Rb2SnH6 (Fm-3m) by PET-OMat-S (machine-learned potential) -> conventional cell volume (36 atoms) 656.1 Å³
PtSeS (P3m1) by r2SCAN+D3(BJ) -> conventional cell volume (3 atoms) 58.93 Å³, volume per atom 19.64 Å³
C10H8Br2Fe (P2_1) by r2SCAN+rVV10 -> conventional cell volume 471.7 Å³, number of atoms in the cell 42
Ta2BP (P63/mmc) by r2SCAN meta-GGA -> conventional cell volume 111.7 Å³, number of formula units Z 2, volume per atom 13.96 Å³
Cs2LiInF6 (R-3m) by r2SCAN meta-GGA -> conventional cell volume (hexagonal axes) 1022 Å³, number of atoms in the cell 60
NpSe4Cl6 (P-1) by r2SCAN+rVV10 -> conventional cell volume (11 atoms) 320.3 Å³
MgIrTaO6 (P42nm) by r2SCAN meta-GGA -> conventional cell volume (Z = 2) 199.4 Å³, volume per atom 11.08 Å³
CaZrRhAl (F-43m) by vdW-DF-cx -> conventional cell volume 287.8 Å³, number of formula units Z 4, volume per atom 17.99 Å³
Al2TeSe4 (I4/m) by r2SCAN meta-GGA -> conventional cell volume 376.2 Å³, number of atoms in the cell 14, volume per atom 26.87 Å³
Zr2FePt3 (R-3m) by DFT (PBEsol) -> conventional cell volume (hexagonal axes) 294.5 Å³, number of formula units Z 3, volume per atom 16.36 Å³
Hf2ZrSSe5 (Cm) by PET-OMAD-S+D3(BJ) (machine-learned potential) -> conventional cell volume 400.1 Å³, number of atoms in the cell 18
NaO3Br (P2_13) by MACE-MPA-0 (machine-learned potential) -> conventional cell volume (20 atoms) 320.0 Å³, volume per atom 16.00 Å³
LaPt2B2C (I4/mmm) by DFT (PBEsol) -> conventional cell volume (Z = 2) 158.6 Å³, volume per atom 13.22 Å³
Zr5N2 (C2/c) by r2SCAN meta-GGA -> conventional cell volume (Z = 4) 485.8 Å³, volume per atom 17.35 Å³
AlCu (R-3m) by EAM (force field) -> conventional cell volume (hexagonal axes) 77.89 Å³, number of formula units Z 3
scacchite (manganous chloride) (R-3m) by BEEF-vdW -> conventional cell volume (hexagonal axes, Z = 3) 224.5 Å³
Ti2AlC MAX phase by DFT (PBE) -> conventional cell volume (Z = 2) 111.9 Å³
Co4AmO8 (C2/m) by r2SCAN+U -> conventional cell volume 288.6 Å³, number of formula units Z 2
CdSn2Se3 (I4/mmm) by DFT-LDA -> conventional cell volume (12 atoms) 291.0 Å³, volume per atom 24.25 Å³
Fr2LiGaF6 (P-3m1) by r2SCAN meta-GGA -> conventional cell volume (Z = 1) 178.8 Å³
KYGe4 (P-3m1) by DFT (PBEsol) -> conventional cell volume (Z = 1) 145.0 Å³
PbSnO2Cl2 (Pc) by rev-vdW-DF2 -> conventional cell volume (12 atoms) 253.3 Å³, volume per atom 21.11 Å³
NaOsO3 (Pnna) by r2SCAN meta-GGA -> conventional cell volume (Z = 4) 238.0 Å³, volume per atom 11.90 Å³
anhydrous beryllium sulfate (F-43m) by DFT-LDA -> conventional cell volume 352.6 Å³, number of formula units Z 4